Simulation summary

When orthorhombic Mn$_{4}$Fe$_{3}$Ni (Fmm2) is calculated with MACE-MPA-0 (machine-learned potential), the isotropic aggregate V$_{S}$ is 3.279 km s⁻¹ and the Debye temperature from elastic constants is 494.8 K. When monoclinic ordered Cd$_{0.25}$Zn$_{0.25}$Hg$_{0.5}$Se$_{0.25}$Te$_{0.75}$ (Cm) is calculated with N12, the isotropic aggregate V$_{S}$ is 1.538 km s⁻¹ and the Debye temperature from elastic constants is 162.0 K. When triclinic Sc$_{4}$LaBi$_{3}$O$_{12}$ (P1) is calculated with r2SCAN meta-GGA, the isotropic aggregate V$_{S}$ is 3.069 km s⁻¹ and the Debye temperature from elastic constants is 424.2 K.